[HSE06 hybrid DFT] Ba4Ag2Mn2O2(AsO3)(AsO4)3 (P1): calculated VBM–CBM gap = 2.54 eV
[r²SCAN+U+rVV10] UTiCl6 (C2/m): DOS-weighted average of E − E_VBM over occupied Cl 3p states = -3.95 eV
[r2SCAN meta-GGA] Co21Ge2B6 (Fm-3m): modulus of elasticity in shear = 88 GPa, modulus of elasticity = 236 GPa
[r2SCAN meta-GGA] Sc4Co2In5 (P2/m): on-site magnetic moment m_Co = 1.28 μB
[r2SCAN meta-GGA] LaPtSi2 (Cmcm): compression modulus = 125 GPa
[r2SCAN meta-GGA] Sr6Mg7 (R-3m): ħω_p (intraband, unscreened) = 3.31 eV, unscreened plasma energy (minimum over polarisation directions) = 3.16 eV, lowest plasmon frequency = 9.00 eV, plasmonic quality factor −ε1/ε2 at 633 nm = 1.9, fraction of incident sunlight absorbed by an opaque specimen = 24 %, luminous transmittance T_lum for a 10 nm thin film = 51 %
[r²SCAN+rVV10] R-3m GaGeTe(0001) on top of R-3m Bi2Se3(0001): work per unit area to separate the interface into two free surfaces = 0.28 J/m2, minimum interfacial distance = 3.83 Å
[HSE06 hybrid DFT] ordered Sr0.25Ca0.75S (Cmmm): calculated VBM–CBM gap = 3.40 eV
[DFT (PBEsol)] Ca3Mn2O5 (Immm): V/N = 12.0 Å³/atom
[DFT (PBEsol)] BaZrN2 (R-3m): ΔEf = -1.28 eV atom⁻¹
[Boltzmann equation in r²SCAN+U, with Ga's mass set to 52] CoGa2O4 (Fd-3m), temperature: 300, mass of: Ga, mass: 52.0 (remark: without scattering by spins): b-axis κL at 300 K (r2SCAN+U, phonon BTE, one element's mass altered) = 24.68 W/m·K, r²SCAN+U Boltzmann transport lattice thermal conductivity κ_lat along c at 300 K with one element assigned a different mass = 24.68 W/m·K
[r2SCAN meta-GGA] TiNb5Pt2 (P-4m2): mean imaginary part of the interband dielectric function from 800 to 2500 nm = 68
[r²SCAN+U] La2FeCrO6 (P21/c), at 300 K: lattice contribution to the thermal conductivity = 4.7 W/m·K, phonon thermal conductivity of the isotopically pure crystal = 4.7 W/m·K, lattice thermal conductivity including grain-boundary scattering (100 nm grains) = 3.0 W/m·K, thermal diffusivity due to phonons = 1.7 mm²/s, volumetric specific heat at constant volume = 2.77 MJ/(m³ K), specific-heat-weighted anharmonic phonon linewidth in percent of frequency = 2.5
[r2SCAN meta-GGA] Sc3Ni2Cu (P4/mmm): compression modulus = 109 GPa
[Ziman's formula (on r²SCAN's electron-phonon coupling, with PBEsol's spin-orbit correction)] MgPd2Sn (Fm-3m), spin-orbit: if heavy: temperature coefficient of the phonon-limited resistivity at 300 K (r2SCAN, with any spin-orbit correction) = 0.344 % per K
[HSE06+D3] LiTlCl4 (C2/m): calculated VBM–CBM gap = 3.43 eV